DFT results

## Ti-Pt-Rh-Zn compound TiPtRhZn in I-4m2
HSE06 results
calculated energy gap: 0.0 eV

## sodium lithium protactinium selenide Na$_{4}$LiPa$_{3}$Se$_{8}$ in R-3m
HSE06 results
calculated energy gap: 0.0 eV

## potassium lead neptunium telluride K$_{3}$Pb$_{2}$NpTe$_{6}$ in C2/m
HSE06 results
calculated energy gap: 0.0 eV

## Bi$_{4}$SeS$_{5}$ in C2/m
HSE06 results
calculated energy gap: 1.0 eV

## Cs2Ca2PAs in P4mm
HSE06 results
calculated energy gap: 2.4 eV

## CaMgAsF in P4/nmm
r2SCAN results
calculated energy gap: 1.8 eV

## Hg3Ga2Se6 in R3
HSE06 results
calculated energy gap: 1.1 eV

## iron antimonide Fe$_{5}$Sb$_{2}$ in Ibam
HSE06 results
calculated energy gap: 0.0 eV

## CaMgSi$_{2}$P$_{4}$ in I-4
DD-RSH-CAM results
calculated energy gap: 1.9 eV

## bismuth palladium fluoride Bi$_{2}$PdF$_{8}$ in C2/m
r2SCAN+rVV10 results
calculated energy gap: 2.0 eV

## Lu2O2Cl5 in Cmmm
PBEsol results
calculated energy gap: 0.0 eV

## orthorhombic Cu$_{4}$SnS$_{4}$
HSE06 with spin-orbit coupling results
calculated energy gap: 0.6 eV
expt.: band gap 0.92 eV